Simulation summary

SnWO4 (space group P213) by r2SCAN+U+rVV10 → unit cell volume 378.7 Å³, number of formula units Z 4
ScBC3 (space group Pmc21) by PBE → unit cell volume 178.2 Å³, number of atoms in the cell 20
CdGeAsP (space group I212121) by r2SCAN → unit-cell volume 381.0 Å³, number of atoms in the cell 16
RbSr2Ca3 (space group P4/mmm) by PBEsol+D3(BJ) → volume of the unit cell 279.8 Å³, number of formula units Z 1
plutonium (Pu) (space group Fm-3m) by PBEsol (remark: not the ground state) → volume of the conventional unit cell (4 atoms) 83.33 Å³
TaAg2 (space group P6/mmm) by r2SCAN+D3(BJ)+SOC → unit cell volume 50.17 Å³, number of atoms in the cell 3
PtAgZn2 (space group Fm-3m) by PBEsol → unit cell volume 232.0 Å³, number of formula units Z 4
V4AlGeC2 (space group P-6m2) by PBEsol → unit-cell volume (Z = 1) 92.80 Å³
CaFeOS (space group P21) by PET-OMat-S+D3(BJ) (machine-learned potential) → conventional cell volume (8 atoms) 143.9 Å³
AgBi5Nb4O18 (space group Cm) by r2SCAN+rVV10 → volume of the unit cell (56 atoms) 745.9 Å³
InAl2C (space group P63/mmc) by MACE-MPA-0 (machine-learned potential) → unit cell volume (Z = 2) 121.9 Å³
LaAg5Se4 (space group C2/m) by MACE-MPA-0 (machine-learned potential) → cell volume (20 atoms) 500.6 Å³